DFT results

r2SCAN+rVV10 gives VTl2CsO4 (Imm2, No. 44) a unit cell volume (16 atoms) of 336.0 Å³.
PET-OMAD-S (machine-learned potential) gives Zn2SbI (P-6m2, No. 187) a unit cell volume (4 atoms) of 97.86 Å³ and a volume per atom of 24.47 Å³.